Calculated properties

With r2SCAN meta-GGA, we obtain for Ba$_{3}$Mg$_{7}$Pt$_{4}$ (space group C2/m, no. 12) a D(E$_{F}$) of 0.41 per eV per atom.
Calculations on In$_{6}$MoO$_{12}$ (space group R$\bar{3}$, no. 148) with r2SCAN meta-GGA yield a basal-plane hole effective mass of 7.6 m_e and an effective mass of holes in the c direction of 5.8 m_e.
With HSE06 + spin-orbit coupling, we obtain for n-type carriers in In$_{3}$AlP$_{4}$ (space group P$\bar{4}$3m, no. 215) a (PF/τ)_max (300 K, abs(S) ≥ 100 μV/K) of 1.4 ×10¹⁰ W/(m K² s).
With r2SCAN meta-GGA, we obtain for Y$_{2}$CuGa (space group P2$_{1}$/m, no. 11) a 4p-projected electron count per Ga site in the occupied bands of 2.8 and a centre of gravity of the occupied Ga 4p states with respect to the Fermi energy of -1.65 eV.
Calculations on Pb substituting for Mo (15-fold site) in Mo4Ni3 (space group Cmmm) (1 in 16) with HSE06 hybrid DFT yield an electronic density of states near the Fermi level (within about 0.4 eV) of 0.739 states/eV per atom.
With MACE-MPA-0 (machine-learned potential), we obtain for BaGe$_{3}$ (space group I4/mmm, no. 139) a G$_{H}$ of 21.73 GPa, a Young's modulus E in the Hill approximation of 56.23 GPa, an elastic modulus C$_{11}$ of 82.36 GPa, an elastic modulus C$_{12}$ of 26.09 GPa, an elastic modulus C$_{13}$ of 28.56 GPa and an elastic modulus C$_{33}$ of 77.63 GPa.
Calculations on ErAgTe$_{2}$ (space group P$\bar{4}$2$_{1}$m, no. 113) with r2SCAN+rVV10 yield an electron effective mass m$_{n}$* (density of states) of 0.78 m_e, an effective density of states for electrons at T = 300 K of 1.7e+19 cm^-3, an energy separation to the next conduction band of 0.03 eV, a hole effective mass m$_{p}$* of 0.43 m_e, a hole DOS effective mass of 0.42 m_e and an effective valence band density of states (300 K) of 6.7e+18 cm^-3.
Calculations on the (100) La$_{2}$Pt$_{2}$In surface (space group P4/mbm, no. 127) (thickness t = 11.8 Å) with MS0 yield a theoretical E$_{gap}$ of 0.00 eV.